Simulation summary

At the SCAN0 level, N-site As in pyrite-type GeN<sub>2</sub> (6.25% As-doped) shows a theoretical maximum gap around the Fermi energy of 3.493 eV and a theoretical energy separation between the highest filled and lowest empty states of 3.493 eV. According to GW (G₀W₀@PBEsol), MgPb2SnSe4 (P-1) has a theoretical maximum gap around the Fermi energy of 0.522 eV and a theoretical energy separation between the highest filled and lowest empty states of 0.522 eV. According to r²SCAN, Sn-site Al in Sn<sub>3</sub>PtS<sub>7</sub>Te (R3m) (1/6 substitution) has a theoretical maximum gap around the Fermi energy of 0.451 eV and a theoretical energy separation between the highest filled and lowest empty states of 0.000 eV. According to B3LYP, MnSe (Amm2) has a theoretical maximum gap around the Fermi energy of 2.739 eV, a theoretical energy separation between the highest filled and lowest empty states of 2.739 eV and a maximum spin magnetic moment on a single atom of 4.492 μ_B. Experiment gives MnSe (NaCl type, Fm-3m) a band gap of 2.5 eV. At the HSE06 level, a neutral missing Al atom (next to 3 P and 1 Sb) in In<sub>3</sub>Al<sub>3</sub>P<sub>5</sub>Sb (Cm) (36-site supercell) shows a theoretical maximum gap around the Fermi energy of 0.736 eV and a theoretical energy separation between the highest filled and lowest empty states of 0.000 eV. According to DD-r2SCANH, CaLu<sub>2</sub>Po<sub>4</sub> (P2/m) has a theoretical maximum gap around the Fermi energy of 1.375 eV and a theoretical energy separation between the highest filled and lowest empty states of 1.375 eV. According to M06-SX, a neutral missing Ru atom in LiSc<sub>2</sub>RuO<sub>6</sub> (P2<sub>1</sub>/c) (40-site supercell) (remark: not the ground state; doubtful: a hybrid seldom loses a moment, so this one has probably kept a false state from its start) has a theoretical maximum gap around the Fermi energy of 0.761 eV, a theoretical energy separation between the highest filled and lowest empty states of 0.761 eV, a total magnetic moment per cell of 0.000 μ_B and a maximum spin magnetic moment on a single atom of 1.504 μ_B. According to evGW@r2SCAN, a neutral Te-on-Cd antisite (site 4 of 4) in Cd4Zn4S7Te (Pm) (32-atom cell) has a theoretical maximum gap around the Fermi energy of 1.863 eV and a theoretical energy separation between the highest filled and lowest empty states of 1.863 eV. According to DD-RSH-CAM, ZrTiGe<sub>2</sub>O<sub>8</sub> (Cm) has a theoretical maximum gap around the Fermi energy of 5.985 eV and a theoretical energy separation between the highest filled and lowest empty states of 5.985 eV. At the HSE06 level, Cs<sub>3</sub>RbAg<sub>2</sub>Bi<sub>2</sub> (Pm) shows a theoretical maximum gap around the Fermi energy of 1.330 eV and a theoretical energy separation between the highest filled and lowest empty states of 1.330 eV. According to HSE06, Sn2Si4C5Ge (P2) has a theoretical maximum gap around the Fermi energy of 0.974 eV and a theoretical energy separation between the highest filled and lowest empty states of 0.974 eV. According to r2SCAN+rVV10, Al-site Sn in SrGaAlS<sub>4</sub> (P4/nbm) (1/4 substitution) has a theoretical maximum gap around the Fermi energy of 2.243 eV and a theoretical energy separation between the highest filled and lowest empty states of 0.448 eV.